Computed values

PET-MAD-S 1.6+D3(BJ) (machine-learned potential) gives ClF3 (space group Cmc2_1, #36) a unit-cell volume (Z = 4) of 232.6 Å³.
hybrid DFT (HSE06) gives PbPt (space group P6_3/mmc, #194) a volume of the conventional unit cell (4 atoms) of 88.16 Å³ and a volume per atom of 22.04 Å³.
hybrid DFT (HSE06) predicts that GeIn4S4 (space group Pa-3, #205) has a unit cell volume of 1881 Å³ and a number of formula units Z of 8.
DFT (r2SCAN) gives Cu2PtTi (space group P4/mmm, #123) a cell volume V (Z = 1) of 54.67 Å³.
HSE06+D3(BJ) gives Br3Ga2I (space group Cm, #8) a unit cell volume of 403.6 Å³, a number of formula units Z of 2 and a volume per atom of 33.63 Å³.
SOGGA predicts that alpha-B has a cell volume (hexagonal axes, 36 atoms) of 256.7 Å³.
DFT (r2SCAN) gives Al5Pt4Sr2 (space group Fmmm, #69) a cell volume V of 918.3 Å³ and a number of atoms in the cell of 44.
HSEsol gives Ir2Nb (space group I4/mmm, #139) a cell volume V (6 atoms) of 91.48 Å³.
DFT (r2SCAN) gives CuTi2V3 (space group R-3m, #166) a volume of the conventional unit cell (hexagonal axes, Z = 3) of 257.9 Å³.
DFT (r2SCAN) gives Mg7Pt2Au2 (space group Imm2) a volume of the conventional unit cell (22 atoms) of 399.7 Å³ and a volume per atom of 18.17 Å³.
DFT-PBEsol predicts that AsGa7P6 (space group R3m, #160) has a cell volume V (hexagonal axes) of 859.0 Å³ and a number of atoms in the cell of 42.
DFT (r2SCAN) gives AuInLi2 (space group F-43m, #216) a unit cell volume (Z = 4) of 271.8 Å³ and a volume per atom of 16.99 Å³.
DFT-PBEsol predicts that GaN2Sc (space group P4/mmm, #123) has a unit cell volume of 41.87 Å³ and a number of formula units Z of 1.
DFT (r2SCAN) gives As4FeIr (space group P2/m, #10) a unit cell volume (6 atoms) of 98.46 Å³ and a volume per atom of 16.41 Å³.
hybrid DFT (HSE06) predicts that wolframite-type InO4V has a volume of the unit cell (Z = 2) of 131.2 Å³.
DFT (LDA) gives TaW (space group R-3m, #166) a volume of the conventional unit cell (hexagonal axes) of 100.1 Å³ and a number of formula units Z of 3.
DFT (r2SCAN) gives Cu6MnS8Ta (space group P-4m2, #115) a cell volume of 322.9 Å³ and a number of formula units Z of 1.
hybrid DFT (HSE06) gives CuBS2 (space group I-42d) a cell volume of 226.0 Å³ and a number of formula units Z of 4.
DFT-PBEsol gives GeNaSb (space group P6_3mc, #186) a unit cell volume of 164.1 Å³ and a number of formula units Z of 2.
DFT (r2SCAN) predicts that Sr12InGa6 (space group Im-3) has a volume of the conventional unit cell (38 atoms) of 1414 Å³ and a volume per atom of 37.20 Å³.
PBE+D3(BJ) predicts that BiSbSe3 (space group R3m, #160) has a unit cell volume (hexagonal axes) of 408.0 Å³ and a number of atoms in the cell of 15.
DFT (LDA) predicts that As3B2GaInSb (space group Cm, #8) has a cell volume (16 atoms) of 312.8 Å³ and a volume per atom of 19.55 Å³.
r2SCAN+U+rVV10 predicts that Br6Cs2PbV (space group Fm-3m, #225) has a volume of the conventional unit cell (40 atoms) of 1394 Å³.
PET-OMat-S (machine-learned potential) gives V2W4C3N3 (space group P3m1) a cell volume V (Z = 1) of 120.3 Å³ and a volume per atom of 10.03 Å³.